Calculated properties

Q: What does r2SCAN + SOC give for electrons in the conduction band of BaYCuTe2S (#63) (remark: The undoped crystal's own electrons and holes change the coefficient by 10 μV/K or more up to 10¹⁸ per cm³ at 900 K, and the second set's often at heavier doping and lower temperature too. Those values hang on the gap, and on giving electrons and holes the same relaxation time. r2SCAN usually makes a gap too narrow. HSE06 gives these bands a gap of 1.06 eV)?
A: The peak relaxation-time-normalized power factor at room temperature is 3.1 ×10¹⁰ W/(m K² s), the peak relaxation-time-normalized power factor at 600 K is 8.8 ×10¹⁰ W/(m K² s) and the peak relaxation-time-normalized power factor at 900 K is 16 ×10¹⁰ W/(m K² s).

Task: estimate the r2SCAN + SOC result for holes in Y3AlO6 (R-3).
Answer: peak relaxation-time-normalized power factor at room temperature 16 ×10¹⁰ W/(m K² s), peak relaxation-time-normalized power factor at 600 K 25 ×10¹⁰ W/(m K² s) and peak relaxation-time-normalized power factor at 900 K 28 ×10¹⁰ W/(m K² s)

Q: What does r2SCAN + SOC give for hole-type charge carriers in Bi6MoO12 (#148)?
A: The peak relaxation-time-normalized power factor at room temperature is 9.0 ×10¹⁰ W/(m K² s), the peak relaxation-time-normalized power factor at 600 K is 22 ×10¹⁰ W/(m K² s) and the peak relaxation-time-normalized power factor at 900 K is 28 ×10¹⁰ W/(m K² s).

Task: estimate the r2SCAN + SOC result for electrons in Ag2GeS3 (Cc) (remark: The undoped crystal's own electrons and holes change the coefficient by 10 μV/K or more up to 10¹⁸ per cm³ at 900 K, and the second set's often at heavier doping and lower temperature too. Those values hang on the gap, and on giving electrons and holes the same relaxation time. r2SCAN usually makes a gap too narrow. HSE06 gives these bands a gap of 1.54 eV).
Answer: peak relaxation-time-normalized power factor at room temperature 1.6 ×10¹⁰ W/(m K² s), peak relaxation-time-normalized power factor at 600 K 4.3 ×10¹⁰ W/(m K² s) and peak relaxation-time-normalized power factor at 900 K 7.7 ×10¹⁰ W/(m K² s)

Q: What does r2SCAN + SOC give for electrons in the conduction band of BaCuSb (#194) (remark: The undoped crystal's own electrons and holes change the coefficient by 10 μV/K or more up to 10²⁰ per cm³ at 300 K, up to 10²⁰ at 600 K and up to 10²¹ at 900 K, and the second set's often at heavier doping and lower temperature too. Those values, of which some even have their sign reversed, hang on the overlap, and on giving electrons and holes the same relaxation time. r2SCAN can close a real gap. HSE06 gives these bands no gap)?
A: The peak relaxation-time-normalized power factor at room temperature is 7.4 ×10¹⁰ W/(m K² s), the peak relaxation-time-normalized power factor at 600 K is 25 ×10¹⁰ W/(m K² s) and the peak relaxation-time-normalized power factor at 900 K is 41 ×10¹⁰ W/(m K² s).

Q: What does HSE06 + SOC give for electrons in Ba2ScGaO5 (Imma)?
A: The peak relaxation-time-normalized power factor at room temperature is 3.3 ×10¹⁰ W/(m K² s), the peak relaxation-time-normalized power factor at 600 K is 9.0 ×10¹⁰ W/(m K² s) and the peak relaxation-time-normalized power factor at 900 K is 16 ×10¹⁰ W/(m K² s).

Q: What does HSE06 + SOC give for electrons in the conduction band of NaSCN (#62)?
A: The peak relaxation-time-normalized power factor at room temperature is 19 ×10¹⁰ W/(m K² s), the peak relaxation-time-normalized power factor at 600 K is 44 ×10¹⁰ W/(m K² s) and the peak relaxation-time-normalized power factor at 900 K is 59 ×10¹⁰ W/(m K² s).

Q: What does HSE06 + SOC give for electrons in the conduction band of NaCdSb (#62)?
A: The peak relaxation-time-normalized power factor at room temperature is 7.3 ×10¹⁰ W/(m K² s), the peak relaxation-time-normalized power factor at 600 K is 29 ×10¹⁰ W/(m K² s) and the peak relaxation-time-normalized power factor at 900 K is 62 ×10¹⁰ W/(m K² s).